Calculations on LaPd7P2 [I4/mmm] with DFT (r2SCAN) yield a principal EFG component Vzz at the La site of -6.19 ×10²¹ V/m², a quadrupole asymmetry parameter for lanthanum of 0.00, an unsigned quadrupole coupling constant (QCC) of La of 30.8 MHz, a highest pure quadrupole resonance frequency of lanthanum of 6.61 MHz, a principal EFG component Vzz at the P site of 1.64 ×10²¹ V/m² and a quadrupole asymmetry parameter for phosphorus of 0.00.

Calculations on Cr2CoRh [No. 47] with DFT (r2SCAN) yield a principal EFG component Vzz at the Cr site of 0.89 ×10²¹ V/m², a quadrupole asymmetry parameter for chromium of 0.61, an unsigned quadrupole coupling constant (QCC) of Cr of 3.22 MHz, a highest pure quadrupole resonance frequency of chromium of 1.70 MHz, a principal EFG component Vzz at the Co site of -4.18 ×10²¹ V/m² and a quadrupole asymmetry parameter for cobalt of 0.55.

With DFT (r2SCAN), we obtain for Ba2AgGe [No. 11] a principal EFG component Vzz at the Ag site of 16.3 ×10²¹ V/m², a quadrupole asymmetry parameter for silver of 0.85, a principal EFG component Vzz at the Ge site of -5.48 ×10²¹ V/m², a quadrupole asymmetry parameter for germanium of 0.30, an unsigned quadrupole coupling constant (QCC) of Ge of 26.0 MHz and a highest pure quadrupole resonance frequency of germanium of 4.30 MHz.

Calculations on K3SmGa3B12S12I [No. 182] with DFT (r2SCAN) yield a principal EFG component Vzz at the K site of -1.19 ×10²¹ V/m², a quadrupole asymmetry parameter for potassium of 0.69, an unsigned quadrupole coupling constant (QCC) of K of 1.73 MHz, a highest pure quadrupole resonance frequency of potassium of 0.932 MHz, a principal EFG component Vzz at the Ga site of -5.87 ×10²¹ V/m² and a quadrupole asymmetry parameter for gallium of 0.76.

Calculations on YPd2Ag [No. 123] with DFT (r2SCAN) yield a principal EFG component Vzz at the Y site of -0.07 ×10²¹ V/m², a quadrupole asymmetry parameter for yttrium of 0.00, a principal EFG component Vzz at the Pd site of -9.87 ×10²¹ V/m², a quadrupole asymmetry parameter for palladium of 0.00, an unsigned quadrupole coupling constant (QCC) of Pd of 158 MHz and a highest pure quadrupole resonance frequency of palladium of 47.3 MHz.

With r2SCAN+rVV10, we obtain for C14H14S2 [No. 14] a principal EFG component Vzz at the S site of -23.0 ×10²¹ V/m², a quadrupole asymmetry parameter for sulfur of 0.77, an unsigned quadrupole coupling constant (QCC) of S of 38.6 MHz and a highest pure quadrupole resonance frequency of sulfur of 21.1 MHz.

Calculations on Ce2HTe2F [No. 187] with DFT (r2SCAN) yield a principal EFG component Vzz at the H site of -0.30 ×10²¹ V/m², a quadrupole asymmetry parameter for hydrogen of 0.01, an unsigned quadrupole coupling constant (QCC) of H of 0.021 MHz, a highest pure quadrupole resonance frequency of hydrogen of 0.016 MHz, a principal EFG component Vzz at the Te site of 8.00 ×10²¹ V/m² and a quadrupole asymmetry parameter for tellurium of 0.00.

With DFT (r2SCAN), we obtain for Eu5Ru2O12 [No. 12] a principal EFG component Vzz at the Ru site of -1.81 ×10²¹ V/m², a quadrupole asymmetry parameter for ruthenium of 0.94, an unsigned quadrupole coupling constant (QCC) of Ru of 20.1 MHz and a highest pure quadrupole resonance frequency of ruthenium of 5.36 MHz.

Calculations on Ba4PdSn [No. 15] with DFT (r2SCAN) yield a principal EFG component Vzz at the Pd site of 7.18 ×10²¹ V/m², a quadrupole asymmetry parameter for palladium of 0.80, an unsigned quadrupole coupling constant (QCC) of Pd of 115 MHz, a highest pure quadrupole resonance frequency of palladium of 31.3 MHz, a principal EFG component Vzz at the Sn site of 7.77 ×10²¹ V/m² and a quadrupole asymmetry parameter for tin of 0.45.

With r2SCAN+rVV10, we obtain for Y5Cu2Te2 [Cmce] a principal EFG component Vzz at the Cu site of 1.02 ×10²¹ V/m², a quadrupole asymmetry parameter for copper of 0.57, an unsigned quadrupole coupling constant (QCC) of Cu of 5.40 MHz, a highest pure quadrupole resonance frequency of copper of 2.84 MHz, a principal EFG component Vzz at the Te site of 3.92 ×10²¹ V/m² and a quadrupole asymmetry parameter for tellurium of 0.96.

With DFT (r2SCAN), we obtain for FeCoGeSi [P21] a principal EFG component Vzz at the Ge site of -6.74 ×10²¹ V/m², a quadrupole asymmetry parameter for germanium of 0.43, an unsigned quadrupole coupling constant (QCC) of Ge of 32.0 MHz, a highest pure quadrupole resonance frequency of germanium of 5.25 MHz, a principal EFG component Vzz at the Si site of -3.63 ×10²¹ V/m² and a quadrupole asymmetry parameter for silicon of 0.23.

With r2SCAN+rVV10, we obtain for CsSrBr3 (cesium strontium bromide) [No. 62] a principal EFG component Vzz at the Cs site of 2.24 ×10²¹ V/m², a quadrupole asymmetry parameter for cesium of 0.84, an unsigned quadrupole coupling constant (QCC) of Cs of 0.186 MHz, a highest pure quadrupole resonance frequency of cesium of 0.037 MHz, a principal EFG component Vzz at the Sr site of 0.55 ×10²¹ V/m² and a quadrupole asymmetry parameter for strontium of 0.81.

With DFT (r2SCAN), we obtain for Ca3LaAg2 [No. 26] a principal EFG component Vzz at the La site of 3.77 ×10²¹ V/m², a quadrupole asymmetry parameter for lanthanum of 0.26, an unsigned quadrupole coupling constant (QCC) of La of 18.8 MHz and a highest pure quadrupole resonance frequency of lanthanum of 3.99 MHz.

With r2SCAN+rVV10, we obtain for NaTlBeCl4 [No. 11] a principal EFG component Vzz at the Na site of 0.42 ×10²¹ V/m², a quadrupole asymmetry parameter for sodium of 0.86, an unsigned quadrupole coupling constant (QCC) of Na of 1.06 MHz, a highest pure quadrupole resonance frequency of sodium of 0.591 MHz, a principal EFG component Vzz at the Tl site of 4.96 ×10²¹ V/m² and a quadrupole asymmetry parameter for thallium of 0.91.

With DFT (r2SCAN), we obtain for RhCu8Zn6 [No. 148] a principal EFG component Vzz at the Rh site of -3.17 ×10²¹ V/m², a quadrupole asymmetry parameter for rhodium of 0.00, a principal EFG component Vzz at the Zn site of -5.22 ×10²¹ V/m², a quadrupole asymmetry parameter for zinc of 0.73, an unsigned quadrupole coupling constant (QCC) of Zn of 15.4 MHz and a highest pure quadrupole resonance frequency of zinc of 4.26 MHz.

Calculations on Rb3TaTe2Se2 [No. 42] with r2SCAN+rVV10 yield a principal EFG component Vzz at the Se site of -2.48 ×10²¹ V/m² and a quadrupole asymmetry parameter for selenium of 0.64.

Calculations on SrTiV2O8 [P-3m1] with DFT (r2SCAN) yield a principal EFG component Vzz at the Sr site of -10.8 ×10²¹ V/m², a quadrupole asymmetry parameter for strontium of 0.00, an unsigned quadrupole coupling constant (QCC) of Sr of 79.5 MHz, a highest pure quadrupole resonance frequency of strontium of 13.2 MHz, a principal EFG component Vzz at the Ti site of -2.15 ×10²¹ V/m² and a quadrupole asymmetry parameter for titanium of 0.00.

Calculations on CaPb2Cl6 [No. 136] with r2SCAN+rVV10 yield a principal EFG component Vzz at the Ca site of 0.81 ×10²¹ V/m², a quadrupole asymmetry parameter for calcium of 0.92, an unsigned quadrupole coupling constant (QCC) of Ca of 0.800 MHz, a highest pure quadrupole resonance frequency of calcium of 0.156 MHz, a principal EFG component Vzz at the Pb site of 5.81 ×10²¹ V/m² and a quadrupole asymmetry parameter for lead of 0.73.

With DFT (r2SCAN), we obtain for Mg3Pt12Ga [No. 123] a principal EFG component Vzz at the Ga site of -0.31 ×10²¹ V/m², a quadrupole asymmetry parameter for gallium of 0.00, an unsigned quadrupole coupling constant (QCC) of Ga of 1.29 MHz and a highest pure quadrupole resonance frequency of gallium of 0.645 MHz.

With r2SCAN+rVV10, we obtain for Rb2Ag2GeSe4 [No. 70] a principal EFG component Vzz at the Rb site of -3.89 ×10²¹ V/m², a quadrupole asymmetry parameter for rubidium of 0.38, an unsigned quadrupole coupling constant (QCC) of Rb of 12.5 MHz, a highest pure quadrupole resonance frequency of rubidium of 6.42 MHz, a principal EFG component Vzz at the Ag site of -19.5 ×10²¹ V/m² and a quadrupole asymmetry parameter for silver of 0.31.

With r2SCAN+rVV10, we obtain for BiSn2Te4 [No. 43] a principal EFG component Vzz at the Bi site of -5.27 ×10²¹ V/m², a quadrupole asymmetry parameter for bismuth of 0.04, an unsigned quadrupole coupling constant (QCC) of Bi of 53.8 MHz, a highest pure quadrupole resonance frequency of bismuth of 8.97 MHz, a principal EFG component Vzz at the Sn site of 1.69 ×10²¹ V/m² and a quadrupole asymmetry parameter for tin of 0.73.

With r2SCAN+U, we obtain for BaCr10O15 [No. 64] a principal EFG component Vzz at the Ba site of -12.9 ×10²¹ V/m², a quadrupole asymmetry parameter for barium of 0.39, an unsigned quadrupole coupling constant (QCC) of Ba of 73.8 MHz and a highest pure quadrupole resonance frequency of barium of 37.8 MHz.

Calculations on FeSc2PuO8 [No. 65] with r2SCAN+U yield a principal EFG component Vzz at the Fe site of -9.49 ×10²¹ V/m², a quadrupole asymmetry parameter for iron of 0.52, a principal EFG component Vzz at the Sc site of -2.77 ×10²¹ V/m², a quadrupole asymmetry parameter for scandium of 0.70, an unsigned quadrupole coupling constant (QCC) of Sc of 14.8 MHz and a highest pure quadrupole resonance frequency of scandium of 3.00 MHz.

With DFT (r2SCAN), we obtain for CuRhGeS4 [No. 74] a principal EFG component Vzz at the Cu site of -0.153 ×10²¹ V/m², a quadrupole asymmetry parameter for copper of 0.14, an unsigned quadrupole coupling constant (QCC) of Cu of 0.813 MHz, a highest pure quadrupole resonance frequency of copper of 0.408 MHz, a principal EFG component Vzz at the Rh site of -2.61 ×10²¹ V/m² and a quadrupole asymmetry parameter for rhodium of 0.92.

With r2SCAN+U, we obtain for thortveitite-type manganous pyrophosphate [No. 12] a principal EFG component Vzz at the Mn site of 4.51 ×10²¹ V/m², a quadrupole asymmetry parameter for manganese of 0.13, an unsigned quadrupole coupling constant (QCC) of Mn of 36.0 MHz, a highest pure quadrupole resonance frequency of manganese of 10.8 MHz, a principal EFG component Vzz at the P site of 6.59 ×10²¹ V/m² and a quadrupole asymmetry parameter for phosphorus of 0.06.

Calculations on Sc2RhPt [No. 123] with DFT (r2SCAN) yield a principal EFG component Vzz at the Sc site of -0.31 ×10²¹ V/m², a quadrupole asymmetry parameter for scandium of 0.93, an unsigned quadrupole coupling constant (QCC) of Sc of 1.65 MHz, a highest pure quadrupole resonance frequency of scandium of 0.320 MHz, a principal EFG component Vzz at the Rh site of -1.42 ×10²¹ V/m² and a quadrupole asymmetry parameter for rhodium of 0.00.

Calculations on AgSc(CO3)2 [No. 15] with DFT (r2SCAN) yield a principal EFG component Vzz at the Ag site of -14.3 ×10²¹ V/m², a quadrupole asymmetry parameter for silver of 0.49, a principal EFG component Vzz at the Sc site of 1.79 ×10²¹ V/m², a quadrupole asymmetry parameter for scandium of 0.51, an unsigned quadrupole coupling constant (QCC) of Sc of 9.53 MHz and a highest pure quadrupole resonance frequency of scandium of 1.99 MHz.

Calculations on K2Co(NO2)2Cl2 [No. 2] with r2SCAN+U yield a principal EFG component Vzz at the Cl site of 6.80 ×10²¹ V/m², a quadrupole asymmetry parameter for chlorine of 0.24, an unsigned quadrupole coupling constant (QCC) of Cl of 13.4 MHz and a highest pure quadrupole resonance frequency of chlorine of 6.78 MHz.

With DFT (r2SCAN), we obtain for Nd5Si3C [No. 193] a principal EFG component Vzz at the Si site of 4.01 ×10²¹ V/m², a quadrupole asymmetry parameter for silicon of 0.14, a principal EFG component Vzz at the C site of -1.30 ×10²¹ V/m² and a quadrupole asymmetry parameter for carbon of 0.00.

With r2SCAN+rVV10, we obtain for C15H12F2N4O [No. 2] a principal EFG component Vzz at the O site of -12.6 ×10²¹ V/m², a quadrupole asymmetry parameter for oxygen of 0.78, an unsigned quadrupole coupling constant (QCC) of O of 7.80 MHz and a highest pure quadrupole resonance frequency of oxygen of 2.14 MHz.

Calculations on Ta2NbRh3 [No. 51] with DFT (r2SCAN) yield a principal EFG component Vzz at the Ta site of -2.89 ×10²¹ V/m², a quadrupole asymmetry parameter for tantalum of 0.84, an unsigned quadrupole coupling constant (QCC) of Ta of 221 MHz, a highest pure quadrupole resonance frequency of tantalum of 43.8 MHz, a principal EFG component Vzz at the Nb site of 2.13 ×10²¹ V/m² and a quadrupole asymmetry parameter for niobium of 0.43.

Calculations on PrSeF [No. 129] with DFT (r2SCAN) yield a principal EFG component Vzz at the Se site of -4.52 ×10²¹ V/m², a quadrupole asymmetry parameter for selenium of 0.00, a principal EFG component Vzz at the F site of 0.40 ×10²¹ V/m² and a quadrupole asymmetry parameter for fluorine of 0.00.